AuAgGa₂ (space group Fm-3m); GGA-PBE; unit cell volume 290.2 Å³; number of formula units Z 4; volume per atom 18.14 Å³
ZrCuGeSi (space group P4/nmm); LDA; unit cell volume (8 atoms) 123.1 Å³
YRhZn (space group P-62m); r²SCAN; unit cell volume (Z = 3) 168.6 Å³
GdLu3O6 (space group Ibca); r²SCAN; unit cell volume 1148 Å³; number of formula units Z 8
Hg₄Zn₄SeSTe₆ (space group P1); PET-OMat-S+D3(BJ) (machine-learned potential); unit cell volume 474.5 Å³; number of formula units Z 1; volume per atom 29.66 Å³
Zr₃Cr₂C₂N₃ (space group I4mm); PET-OMat-S (machine-learned potential); unit cell volume (20 atoms) 227.2 Å³
TiCoCuAl (space group F-43m); PET-OMat-S (machine-learned potential); unit cell volume (Z = 4) 207.4 Å³
GeV₄Te₈ (space group F-43m); r²SCAN; unit cell volume 1405 Å³; number of formula units Z 4
Hf₃ZrN₃ (space group R3m); r²SCAN; unit cell volume (hexagonal axes) 281.4 Å³; number of atoms in the cell 21
HfPd₄Zn₅ (space group P4/mmm); PET-MAD-S 1.6 (machine-learned potential); unit cell volume 146.2 Å³; number of formula units Z 1
Na₂MgF₄ (space group I4/mmm); r2SCAN0; unit cell volume (Z = 2) 170.0 Å³; volume per atom 12.14 Å³
cubic spinel zinc indate; LDA; unit cell volume (56 atoms) 697.7 Å³; volume per atom 12.46 Å³
ZrVW₄ (space group F-43m); r²SCAN; unit cell volume (Z = 4) 419.6 Å³
KScSn₂O₆ (space group Amm2); MACE-MPA-0+D3(BJ) (machine-learned potential); unit cell volume (20 atoms) 271.3 Å³
YGaSiGe (space group P4/mmm); r2SCAN+SOC; unit cell volume 151.9 Å³; number of atoms in the cell 8
MnPt2Pd9 (space group P-3m1); GGA-PBEsol; unit cell volume (12 atoms) 174.5 Å³
Gd2Ru5In9 (space group I4/mmm); PBE+U; unit cell volume 641.0 Å³; number of formula units Z 2; volume per atom 20.03 Å³
TaMo₅W₃ (space group Imm2); SevenNet-0 (machine-learned potential); unit cell volume 292.8 Å³; number of atoms in the cell 18
InGaPSb (space group P222₁); PET-MAD-S 1.6 (machine-learned potential); unit cell volume 217.0 Å³; number of formula units Z 2; volume per atom 27.13 Å³
Sc₅Ir₂Sn₄ (space group Pbam); r²SCAN; unit cell volume 451.4 Å³; number of atoms in the cell 22
CdIn2SnN4 (space group I-42m); GGA-PBEsol; unit cell volume (Z = 2) 247.5 Å³; volume per atom 15.47 Å³
Li3VO4 (space group Pmn21); GGA-PBEsol; unit cell volume (16 atoms) 168.0 Å³; volume per atom 10.50 Å³
Rb4AcNp3O12 (space group C2/m); r2SCAN+U; unit cell volume 682.0 Å³; number of formula units Z 2; volume per atom 17.05 Å³
Cs₃AsBr₃Cl₃ (space group R3c); r2SCAN+rVV10; unit cell volume (hexagonal axes) 2359 Å³; number of formula units Z 6
cesium magnesium bromide (CsMgBr₃) (space group P6₃/mmc); r²SCAN; unit cell volume 332.8 Å³; number of atoms in the cell 10; volume per atom 33.28 Å³
Pt₂Cu (space group Cmcm); MEAM (force field); unit cell volume (12 atoms) 169.7 Å³
84R-silicon carbide; PET-OMat-S+D3(BJ) (machine-learned potential); unit cell volume (hexagonal axes) 1725 Å³; number of formula units Z 84
chalcopyrite AgFeSe₂; HSE; unit cell volume (16 atoms) 394.4 Å³; volume per atom 24.65 Å³
MgPtZn4 (space group P6/mmm); r²SCAN; unit cell volume (6 atoms) 87.84 Å³
Al4GaN3As2 (space group P1); HSE; unit cell volume (Z = 1) 144.8 Å³; volume per atom 14.48 Å³
lanthanum diantimonide (LaSb₂) (space group Cmce); r²SCAN; unit cell volume (Z = 8) 748.0 Å³; volume per atom 31.17 Å³
Al3InO6 (space group C2/m); GGA-PBEsol; unit cell volume (40 atoms) 394.5 Å³